Crystal & Symmetry & Theory & Result \\
\hline
Al2GeS & I-42d & HSE & calculated energy gap 1.77 eV \\
Sr2CN2F2 & P-3m1 & r²SCAN & formation energy per atom -2.42 eV per atom \\
SrPd₄Sn₁₂ & Im3̄ & r²SCAN & Re εr at 633 nm wavelength -7.3; imaginary part of the dielectric function at 633 nm 26 \\
Mo₂AlC & R3m & r²SCAN & Re εr at 633 nm wavelength 2.7; imaginary part of the dielectric function at 633 nm 16 \\